DFT results

r2SCAN+rVV10 gives cubic Ba2AuP [Fm-3m, No. 225] an isochoric heat capacity (50 K) of 60.0 J/(mol K), an isochoric heat capacity (100 K) of 84.4 J/(mol K), an isochoric heat capacity (200 K) of 95.2 J/(mol K), an isochoric heat capacity (298 K) of 97.6 J/(mol K), an isochoric heat capacity (600 K) of 99.2 J/(mol K) and an isochoric heat capacity (1000 K) of 99.6 J/(mol K).
r²SCAN gives tetragonal MgHfAuIn [P4mm, No. 99] an energy above hull of 66 meV/atom, a cohesive energy of 3.86 eV/atom, a states at Fermi level of 0.47 per eV per atom, an unenhanced Sommerfeld coefficient of 4.40 mJ/(mol K²), a density of 10.65 g/cm³ and a formation energy with spin-orbit coupling of -0.394 eV/atom.
r2SCAN+rVV10 predicts that amorphous B47N29Si24 at 2.443 g/cm³ (remark: a learned potential made the glass) has a vibrational entropy at 300 K of 1.26 k_B per atom and a zero-point energy of 116 meV/atom.
r²SCAN gives Ag6InGa [R-3] an energy above hull of 55 meV/atom, a cohesive energy of 2.79 eV/atom, a states at Fermi level of 0.25 per eV per atom, an unenhanced Sommerfeld coefficient of 4.72 mJ/(mol K²) and a density of 9.40 g/cm³.
r²SCAN gives co-substituted Ni3In (Pt on 2/18 Ni sites, Al on 2/6 In sites) a volume change on forming from the elements of -10.2 %, a heat of formation of -0.212 eV/atom and an energy above competing phases of 0.081 eV/atom.
r²SCAN predicts that monoclinic Pd6AuSn2 [C2/m, No. 12] has an energy above hull of 58 meV/atom, a cohesive energy of 4.22 eV/atom, a states at Fermi level of 0.35 per eV per atom, an unenhanced Sommerfeld coefficient of 7.38 mJ/(mol K²), a density of 12.13 g/cm³ and a formation energy with spin-orbit coupling of -0.382 eV/atom.
r²SCAN predicts that NbPtZn [P63/mmc] has an energy above hull of 0.0 meV/atom, a cohesive energy of 5.12 eV/atom, a states at Fermi level of 0.38 per eV per atom, an unenhanced Sommerfeld coefficient of 2.67 mJ/(mol K²), a density of 12.81 g/cm³ and a formation energy with spin-orbit coupling of -0.579 eV/atom.
r2SCAN+rVV10 gives orthorhombic K2CuMnSe4 [Fddd, No. 70] an energy above hull of 62 meV/atom, a cohesive energy of 3.37 eV/atom, a states at Fermi level of 0.06 per eV per atom, an unenhanced Sommerfeld coefficient of 1.20 mJ/(mol K²) and a density of 4.08 g/cm³.
r²SCAN gives rhombohedral Sr2AgRuO6 [R3, No. 146] a vibrational entropy (50 K) of 29 J/(mol K), a vibrational entropy (100 K) of 84 J/(mol K), a vibrational entropy (200 K) of 185 J/(mol K), a vibrational entropy (298 K) of 263 J/(mol K), a vibrational entropy (600 K) of 421 J/(mol K) and a vibrational entropy (1000 K) of 545 J/(mol K).
r2SCAN, quasi-harmonic to first order, at constant pressure, with the electrons' part, if any predicts that tetragonal Cu8Ge [I4/mmm, No. 139] has a heat capacity at constant pressure at 300 K by r2SCAN of 222.3 J/(mol K).
PBEsol+DMFT predicts that VGa4 [Im-3m] (on the lattice of MnGa4) has an electronic heat capacity coefficient γ of 12.725 mJ/(mol K²).
PBEsol+DMFT predicts that orthorhombic ScTi2N2(010) surface [Immm, No. 71] (4.1 Å film) has an electronic heat capacity coefficient γ of 8.835 mJ/(mol K²).
PBEsol+DMFT gives tetragonal CaCo4As2(100) surface [P42/mnm, No. 136] (14.4 Å film) an electronic heat capacity coefficient γ of 63.308 mJ/(mol K²).
PBEsol+DMFT gives orthorhombic NiPdSn8 [C222, No. 21] an electronic heat capacity coefficient γ of 7.51 mJ/(mol K²).
r²SCAN gives orthorhombic ZnCrTiS4 [Imma, No. 74] a vibrational entropy (50 K) of 11.2 J/(mol K), a vibrational entropy (100 K) of 46.2 J/(mol K), a vibrational entropy (200 K) of 121.8 J/(mol K), a vibrational entropy (298 K) of 180.6 J/(mol K), a vibrational entropy (600 K) of 294.7 J/(mol K) and a vibrational entropy (1000 K) of 382.2 J/(mol K).
r2SCAN+rVV10 predicts that tetragonal TaCl4F [I-4, No. 82] has an isochoric heat capacity (50 K) of 49.8 J/(mol K), an isochoric heat capacity (100 K) of 85.8 J/(mol K), an isochoric heat capacity (200 K) of 121.2 J/(mol K), an isochoric heat capacity (298 K) of 134.4 J/(mol K), an isochoric heat capacity (600 K) of 145.2 J/(mol K) and an isochoric heat capacity (1000 K) of 148.2 J/(mol K).